formula & space group & system & functional & remark & result \\
\hline
monoclinic Sr$_3$P$_{14}$ & P2$_1$/c & conduction-band electrons & r2SCAN with spin–orbit coupling & - & thermopower at 300 K for a doping level of 1e+18 cm⁻³ -650 μV/K; thermopower at 300 K for a doping level of 1e+19 cm⁻³ -452 μV/K; thermopower at 300 K for a doping level of 1e+20 cm⁻³ -256 μV/K; thermopower at 300 K for a doping level of 1e+21 cm⁻³ -79 μV/K \\
2H delafossite CuGaO$_2$ & - & conduction-band electrons & HSE06 with spin–orbit coupling & - & thermopower at 300 K for a doping level of 1e+18 cm⁻³ -397 μV/K; thermopower at 300 K for a doping level of 1e+19 cm⁻³ -205 μV/K; thermopower at 300 K for a doping level of 1e+20 cm⁻³ -63 μV/K \\
tetragonal LaAg$_2$BiO$_2$Se$_2$ & P4mm & conduction-band electrons & HSE06 with spin–orbit coupling & - & thermopower at 300 K for a doping level of 1e+18 cm⁻³ -322 μV/K; thermopower at 300 K for a doping level of 1e+19 cm⁻³ -140 μV/K; thermopower at 300 K for a doping level of 1e+20 cm⁻³ -39 μV/K \\
2H-PbI$_2$ & P$\bar{3}$m1 & positive charge carriers (holes) & HSE06 with spin–orbit coupling & - & thermopower at 300 K for a doping level of 1e+18 cm⁻³ 460 μV/K; thermopower at 300 K for a doping level of 1e+19 cm⁻³ 273 μV/K; thermopower at 300 K for a doping level of 1e+20 cm⁻³ 154 μV/K; thermopower at 300 K for a doping level of 1e+21 cm⁻³ 74 μV/K \\
K2CaV2O7 & P-1 & electrons & HSE06 with spin–orbit coupling & The electrons are so heavy that they may hop rather than move in bands, which the calculation assumes & thermopower at 300 K for a doping level of 1e+18 cm⁻³ -749 μV/K; thermopower at 300 K for a doping level of 1e+19 cm⁻³ -551 μV/K; thermopower at 300 K for a doping level of 1e+20 cm⁻³ -352 μV/K; thermopower at 300 K for a doping level of 1e+21 cm⁻³ -151 μV/K \\
rhombohedral ordered Cd$_{0.8}$Zn$_{0.2}$O & R3m & conduction-band electrons & r2SCAN with spin–orbit coupling & The undoped crystal's own electrons and holes change the coefficient by 10 μV/K or more up to 10¹⁸ per cm³ at 300 K, up to 10¹⁹ at 600 K and up to 10¹⁹ at 900 K, and the second set's often at heavier doping and lower temperature too. Those values hang on the gap, and on giving electrons and holes the same relaxation time. r2SCAN usually makes a gap too narrow & thermopower at 300 K for a doping level of 1e+18 cm⁻³ -145 μV/K; thermopower at 300 K for a doping level of 1e+19 cm⁻³ -62 μV/K; thermopower at 300 K for a doping level of 1e+20 cm⁻³ -26 μV/K \\
rhombohedral MgS & R3m & conduction-band electrons & r2SCAN with spin–orbit coupling & - & thermopower at 300 K for a doping level of 1e+18 cm⁻³ -330 μV/K; thermopower at 300 K for a doping level of 1e+19 cm⁻³ -146 μV/K; thermopower at 300 K for a doping level of 1e+20 cm⁻³ -39 μV/K \\
monoclinic CaAu$_2$(SO$_4$)$_4$ & C2/m & conduction-band electrons & HSE06 with spin–orbit coupling & The electrons are so heavy that they may hop rather than move in bands, which the calculation assumes & thermopower at 300 K for a doping level of 1e+18 cm⁻³ -748 μV/K; thermopower at 300 K for a doping level of 1e+19 cm⁻³ -550 μV/K; thermopower at 300 K for a doping level of 1e+20 cm⁻³ -350 μV/K; thermopower at 300 K for a doping level of 1e+21 cm⁻³ -142 μV/K \\
cubic NH$_4$BPO$_4$F & P2$_1$3 & positive charge carriers (holes) & r2SCAN with spin–orbit coupling & The holes are so heavy that they may hop rather than move in bands, which the calculation assumes & thermopower at 300 K for a doping level of 1e+18 cm⁻³ 816 μV/K; thermopower at 300 K for a doping level of 1e+19 cm⁻³ 618 μV/K; thermopower at 300 K for a doping level of 1e+20 cm⁻³ 419 μV/K; thermopower at 300 K for a doping level of 1e+21 cm⁻³ 216 μV/K \\
orthorhombic CaSc$_2$O$_4$ & Cmcm & conduction-band electrons & HSE06 with spin–orbit coupling & - & thermopower at 300 K for a doping level of 1e+18 cm⁻³ -482 μV/K; thermopower at 300 K for a doping level of 1e+19 cm⁻³ -287 μV/K; thermopower at 300 K for a doping level of 1e+20 cm⁻³ -116 μV/K; thermopower at 300 K for a doping level of 1e+21 cm⁻³ -31 μV/K \\
orthorhombic SrCaZr$_2$O$_6$ & Cmmm & positive charge carriers (holes) & r2SCAN with spin–orbit coupling & - & thermopower at 300 K for a doping level of 1e+18 cm⁻³ 643 μV/K; thermopower at 300 K for a doping level of 1e+19 cm⁻³ 446 μV/K; thermopower at 300 K for a doping level of 1e+20 cm⁻³ 259 μV/K; thermopower at 300 K for a doping level of 1e+21 cm⁻³ 123 μV/K \\
rhombohedral In$_4$B$_6$O$_{15}$ & R3 & conduction-band electrons & r2SCAN with spin–orbit coupling & - & thermopower at 300 K for a doping level of 1e+18 cm⁻³ -415 μV/K; thermopower at 300 K for a doping level of 1e+19 cm⁻³ -224 μV/K; thermopower at 300 K for a doping level of 1e+20 cm⁻³ -75 μV/K \\
orthorhombic Ga$_2$GeO$_4$ & Ama2 & positive charge carriers (holes) & HSE06 with spin–orbit coupling & - & thermopower at 300 K for a doping level of 1e+18 cm⁻³ 698 μV/K; thermopower at 300 K for a doping level of 1e+19 cm⁻³ 500 μV/K; thermopower at 300 K for a doping level of 1e+20 cm⁻³ 305 μV/K; thermopower at 300 K for a doping level of 1e+21 cm⁻³ 126 μV/K \\
γ-MoC & P-6m2 & electrons & HSE06 with spin–orbit coupling & - & thermopower at 300 K for a doping level of 1e+18 cm⁻³ 7 μV/K; thermopower at 300 K for a doping level of 1e+19 cm⁻³ 7 μV/K; thermopower at 300 K for a doping level of 1e+20 cm⁻³ 7 μV/K; thermopower at 300 K for a doping level of 1e+21 cm⁻³ 6 μV/K \\
rhombohedral Bi$_2$MgHfO$_6$ & R3 & positive charge carriers (holes) & r2SCAN with spin–orbit coupling & - & thermopower at 300 K for a doping level of 1e+18 cm⁻³ 796 μV/K; thermopower at 300 K for a doping level of 1e+19 cm⁻³ 598 μV/K; thermopower at 300 K for a doping level of 1e+20 cm⁻³ 400 μV/K; thermopower at 300 K for a doping level of 1e+21 cm⁻³ 205 μV/K \\
NaScCl4 & Pbcn & electrons & r2SCAN with spin–orbit coupling & The electrons are so heavy that they may hop rather than move in bands, which the calculation assumes & thermopower at 300 K for a doping level of 1e+18 cm⁻³ -774 μV/K; thermopower at 300 K for a doping level of 1e+19 cm⁻³ -575 μV/K; thermopower at 300 K for a doping level of 1e+20 cm⁻³ -377 μV/K; thermopower at 300 K for a doping level of 1e+21 cm⁻³ -178 μV/K \\
KH4F5 & I41/a & electrons & HSE06 with spin–orbit coupling & - & thermopower at 300 K for a doping level of 1e+18 cm⁻³ -434 μV/K; thermopower at 300 K for a doping level of 1e+19 cm⁻³ -241 μV/K; thermopower at 300 K for a doping level of 1e+20 cm⁻³ -85 μV/K \\
tetragonal LaTaO$_4$ & I4$_1$/a & positive charge carriers (holes) & HSE06 with spin–orbit coupling & - & thermopower at 300 K for a doping level of 1e+18 cm⁻³ 771 μV/K; thermopower at 300 K for a doping level of 1e+19 cm⁻³ 572 μV/K; thermopower at 300 K for a doping level of 1e+20 cm⁻³ 375 μV/K; thermopower at 300 K for a doping level of 1e+21 cm⁻³ 181 μV/K \\
CdGaSbTe & R3m & holes & HSE06 with spin–orbit coupling & - & thermopower at 300 K for a doping level of 1e+18 cm⁻³ 310 μV/K; thermopower at 300 K for a doping level of 1e+19 cm⁻³ 158 μV/K; thermopower at 300 K for a doping level of 1e+20 cm⁻³ 78 μV/K \\
Ba3SnO4 & Pmn21 & holes & r2SCAN with spin–orbit coupling & - & thermopower at 300 K for a doping level of 1e+18 cm⁻³ 538 μV/K; thermopower at 300 K for a doping level of 1e+19 cm⁻³ 341 μV/K; thermopower at 300 K for a doping level of 1e+20 cm⁻³ 160 μV/K; thermopower at 300 K for a doping level of 1e+21 cm⁻³ 52 μV/K \\
BaAuSe3 & P21/m & holes & r2SCAN with spin–orbit coupling & The undoped crystal's own electrons and holes change the coefficient by 10 μV/K or more up to 10²¹ per cm³ at 300 K, up to 10²¹ at 600 K and up to 10²¹ at 900 K, and the second set's often at heavier doping and lower temperature too. Those values, of which some even have their sign reversed, hang on the overlap, and on giving electrons and holes the same relaxation time. r2SCAN can close a real gap. HSE06 gives these bands no gap & thermopower at 300 K for a doping level of 1e+18 cm⁻³ 0 μV/K; thermopower at 300 K for a doping level of 1e+19 cm⁻³ 0 μV/K; thermopower at 300 K for a doping level of 1e+20 cm⁻³ 1 μV/K; thermopower at 300 K for a doping level of 1e+21 cm⁻³ -5 μV/K \\
CuAu-ordered GaAlN2 & P-4m2 & holes & HSE06 with spin–orbit coupling & - & thermopower at 300 K for a doping level of 1e+18 cm⁻³ 615 μV/K; thermopower at 300 K for a doping level of 1e+19 cm⁻³ 418 μV/K; thermopower at 300 K for a doping level of 1e+20 cm⁻³ 231 μV/K; thermopower at 300 K for a doping level of 1e+21 cm⁻³ 101 μV/K \\
cubic ordered Hg$_{0.25}$Cd$_{0.75}$Se & P$\bar{4}$3m & conduction-band electrons & r2SCAN with spin–orbit coupling & The undoped crystal's own electrons and holes change the coefficient by 10 μV/K or more up to 10¹⁸ per cm³ at 900 K, and the second set's often at heavier doping and lower temperature too. Those values hang on the gap, and on giving electrons and holes the same relaxation time. r2SCAN usually makes a gap too narrow. HSE06 gives these bands a gap of 0.94 eV & thermopower at 300 K for a doping level of 1e+18 cm⁻³ -156 μV/K; thermopower at 300 K for a doping level of 1e+19 cm⁻³ -51 μV/K \\
cubic perovskite CsYbF$_3$ & - & positive charge carriers (holes) & r2SCAN with spin–orbit coupling & The undoped crystal's own electrons and holes change the coefficient by 10 μV/K or more up to 10²¹ per cm³ at 300 K, up to 10²¹ at 600 K and up to 10²¹ at 900 K, and the second set's often at heavier doping and lower temperature too. Those values, of which some even have their sign reversed, hang on the gap, and on giving electrons and holes the same relaxation time. r2SCAN can close a real gap. HSE06 gives these bands a gap of 1.18 eV; The holes are so heavy that they may hop rather than move in bands, which the calculation assumes & thermopower at 300 K for a doping level of 1e+18 cm⁻³ -40 μV/K; thermopower at 300 K for a doping level of 1e+19 cm⁻³ -40 μV/K; thermopower at 300 K for a doping level of 1e+20 cm⁻³ -41 μV/K; thermopower at 300 K for a doping level of 1e+21 cm⁻³ -46 μV/K \\
monoclinic MgSb$_2$Se$_4$ & C2/m & positive charge carriers (holes) & r2SCAN with spin–orbit coupling & The undoped crystal's own electrons and holes change the coefficient by 10 μV/K or more up to 10¹⁸ per cm³ at 900 K, and the second set's often at heavier doping and lower temperature too. Those values hang on the gap, and on giving electrons and holes the same relaxation time. r2SCAN usually makes a gap too narrow. HSE06 gives these bands a gap of 1.21 eV & thermopower at 300 K for a doping level of 1e+18 cm⁻³ 485 μV/K; thermopower at 300 K for a doping level of 1e+19 cm⁻³ 288 μV/K; thermopower at 300 K for a doping level of 1e+20 cm⁻³ 108 μV/K; thermopower at 300 K for a doping level of 1e+21 cm⁻³ 46 μV/K \\
monoclinic Ag$_2$Al$_2$TeS$_3$ & C2 & conduction-band electrons & r2SCAN with spin–orbit coupling & - & thermopower at 300 K for a doping level of 1e+18 cm⁻³ -307 μV/K; thermopower at 300 K for a doping level of 1e+19 cm⁻³ -131 μV/K; thermopower at 300 K for a doping level of 1e+20 cm⁻³ -35 μV/K \\
monoclinic SrAl$_2$O$_4$ & C2 & conduction-band electrons & r2SCAN with spin–orbit coupling & - & thermopower at 300 K for a doping level of 1e+18 cm⁻³ -387 μV/K; thermopower at 300 K for a doping level of 1e+19 cm⁻³ -198 μV/K; thermopower at 300 K for a doping level of 1e+20 cm⁻³ -61 μV/K \\
tetragonal Ag$_2$GaBS$_4$ & I$\bar{4}$ & conduction-band electrons & r2SCAN with spin–orbit coupling & - & thermopower at 300 K for a doping level of 1e+18 cm⁻³ -301 μV/K; thermopower at 300 K for a doping level of 1e+19 cm⁻³ -126 μV/K; thermopower at 300 K for a doping level of 1e+20 cm⁻³ -34 μV/K \\
monoclinic ZnGe(PO$_4$)$_2$ & C2/m & conduction-band electrons & r2SCAN with spin–orbit coupling & - & thermopower at 300 K for a doping level of 1e+18 cm⁻³ -390 μV/K; thermopower at 300 K for a doping level of 1e+19 cm⁻³ -200 μV/K; thermopower at 300 K for a doping level of 1e+20 cm⁻³ -62 μV/K \\
rhombohedral K$_3$(CO$_3$)F & R$\bar{3}$c & conduction-band electrons & HSE06 with spin–orbit coupling & - & thermopower at 300 K for a doping level of 1e+18 cm⁻³ -423 μV/K; thermopower at 300 K for a doping level of 1e+19 cm⁻³ -231 μV/K; thermopower at 300 K for a doping level of 1e+20 cm⁻³ -79 μV/K \\
tetragonal NaLiS & P4/nmm & positive charge carriers (holes) & HSE06 with spin–orbit coupling & - & thermopower at 300 K for a doping level of 1e+18 cm⁻³ 657 μV/K; thermopower at 300 K for a doping level of 1e+19 cm⁻³ 460 μV/K; thermopower at 300 K for a doping level of 1e+20 cm⁻³ 269 μV/K; thermopower at 300 K for a doping level of 1e+21 cm⁻³ 108 μV/K \\
Ba6HfO8 & Fm-3m & holes & r2SCAN with spin–orbit coupling & - & thermopower at 300 K for a doping level of 1e+18 cm⁻³ 643 μV/K; thermopower at 300 K for a doping level of 1e+19 cm⁻³ 448 μV/K; thermopower at 300 K for a doping level of 1e+20 cm⁻³ 277 μV/K; thermopower at 300 K for a doping level of 1e+21 cm⁻³ 138 μV/K \\